Calculated properties

Q: What does MS-PBEl give for PtZrSTe3 [Pm]?
A: The electronic DOS in a window of about ±0.4 eV centered on the Fermi energy is 0.238 states/eV per atom.

Q: What does DFT-r2SCAN give for BeAg2SiSe4 [I-4] (remark: signs depend on the cell's orientation)?
A: The EO coefficient r41 is -2.98 pm/V, the EO coefficient r63 is -2.43 pm/V, the EO coefficient r13 is -0.85 pm/V and the EO coefficient r51 is -0.57 pm/V.

Q: What does DFT-r2SCAN give for Hf3Ni2Si3 [Cmcm] (remark: without LO-TO splitting)?
A: The highest-frequency Γ mode without LO–TO splitting is 414 cm^-1.

Q: What does r2SCAN+rVV10 give for the silver manganese telluride AgMnTe2 [Ibam]?
A: The computed band gap including spin-orbit coupling is 0.00 eV.

Q: What does DFT-r2SCAN give for 2H-LiNbS2 [P63/mmc]?
A: The formation energy from the elements is -1.50 eV/atom.

Q: What does DFT-HSE06 give for the scandium iron germanide ScFe2Ge2 [Pbcm]?
A: The computed electronic band gap is 0.00 eV.

Q: What does DFT-PBEsol give for BNbO4 [F-43m] (under biaxial strain of -1% in the (001) plane)?
A: The frequency of the lowest Γ-point optical mode (negative values denote imaginary frequencies) is -42.79 cm^-1, the relative permittivity ε_r (electronic contribution, averaged over directions) is 2.833, the orientationally averaged refractive index in the long-wavelength limit is 1.683 and the optical anisotropy Δn (n_e − n_o) is 0.018.

Q: What does r2SCAN+rVV10 give for the cesium praseodymium yttrium selenide Cs3PrY2Se6 [C2/m] (remark: 4f levels left out)?
A: The computed electronic band gap is 2.12 eV.